Sc<sub>2</sub>Os [I4/mcm] was studied in r2SCAN meta-GGA, where its volume of the unit cell (Z = 4) equals 240.0 Å³.
Within HSE06 hybrid DFT, Rb<sub>2</sub>MgO<sub>2</sub> [Ibam] is found to have a volume of the unit cell (Z = 4) of 383.0 Å³.
CdHg<sub>2</sub>ZnTe<sub>4</sub> [P-4m2] was studied in GAM, where its volume of the unit cell equals 297.4 Å³, its number of formula units Z equals 1 and its volume per atom equals 37.17 Å³.
Within r2SCAN meta-GGA, ScRu<sub>2</sub>Al<sub>10</sub> [Cmcm] is found to have a volume of the unit cell of 819.0 Å³ and a number of formula units Z of 4.
Within r2SCAN meta-GGA, Zr<sub>6</sub>ZnTe<sub>2</sub> [P-62m] is found to have a volume of the unit cell of 196.5 Å³ and a number of formula units Z of 1.
Within DFT (PBEsol), CdZnSe<sub>2</sub> [P4/mmm] is found to have a volume of the unit cell of 82.17 Å³ and a number of formula units Z of 1.
Within r2SCAN meta-GGA, ZrAs<sub>2</sub>O<sub>5</sub> [C2/c] is found to have a volume of the unit cell (32 atoms) of 466.6 Å³.
Within PBE+D3(BJ), ordered Mo<sub>0.5</sub>W<sub>0.5</sub>S<sub>1.5</sub>Se<sub>0.5</sub> [P3m1] is found to have a volume of the unit cell (12 atoms) of 215.2 Å³.
Within r2SCAN meta-GGA, CsTi<sub>2</sub>W<sub>7</sub>Si<sub>18</sub>N<sub>36</sub> [P-6m2] is found to have a volume of the unit cell (Z = 1) of 854.4 Å³ and a volume per atom of 13.35 Å³.
ordered ZnGe<sub>0.5</sub>Si<sub>0.5</sub>N<sub>2</sub> [Pc] was studied in DFT (PBE), where its volume of the unit cell (16 atoms) equals 178.0 Å³.
Within r2SCAN+rVV10, anti-Ruddlesden–Popper Ca<sub>4</sub>Bi<sub>2</sub>O is found to have a volume of the unit cell of 365.3 Å³ and a number of atoms in the cell of 14.
Li<sub>3</sub>PSe<sub>4</sub> [I-42m] was studied in r2SCAN meta-GGA, where its volume of the unit cell (Z = 2) equals 368.4 Å³.
Within rVV10, TaO2 [Fmm2] is found to have a volume of the unit cell (12 atoms) of 153.5 Å³.
Within r2SCAN meta-GGA, zinc blende SnGe is found to have a volume of the unit cell of 230.6 Å³ and a number of formula units Z of 4.
Sc<sub>2</sub>InBN<sub>4</sub> [P2/m] was studied in DFT-LDA, where its volume of the unit cell (Z = 1) equals 97.79 Å³.
YInSc<sub>2</sub>Ga<sub>2</sub>N<sub>6</sub> [Cm] was studied in PET-OMat-S (machine-learned potential), where its volume of the unit cell (Z = 2) equals 308.7 Å³ and its volume per atom equals 12.86 Å³.
Rb<sub>3</sub>Cu<sub>2</sub>CoF<sub>9</sub> [Cm] was studied in r2SCAN+U, where its volume of the unit cell equals 418.2 Å³ and its number of atoms in the cell equals 30.
Rb<sub>2</sub>LiBi [Cmcm] was studied in SCAN, where its volume of the unit cell equals 660.7 Å³ and its number of formula units Z equals 4.
Within r2SCAN meta-GGA, CaThTa<sub>2</sub>O<sub>8</sub> [P2] is found to have a volume of the unit cell of 155.9 Å³ and a number of atoms in the cell of 12.
Within PET-OMat-S (machine-learned potential), La<sub>3</sub>CoAl<sub>3</sub>Si<sub>2</sub> [P-62m] is found to have a volume of the unit cell (9 atoms) of 192.9 Å³ and a volume per atom of 21.43 Å³.
CoPt<sub>6</sub>Al [P4/mmm] was studied in EAM (force field), where its volume of the unit cell equals 115.8 Å³, its number of formula units Z equals 1 and its volume per atom equals 14.48 Å³.
ordered Mg<sub>0.5</sub>Zn<sub>0.5</sub>Al [I4/mmm] was studied in r2SCAN meta-GGA, where its volume of the unit cell (8 atoms) equals 136.2 Å³.
Within r2SCAN+rVV10, SnS<sub>2</sub> [P-31c] is found to have a volume of the unit cell (Z = 14) of 1023 Å³ and a volume per atom of 24.36 Å³.
Within r2SCAN meta-GGA, Hf3TaN2 [Cmcm] is found to have a volume of the unit cell (Z = 4) of 355.0 Å³.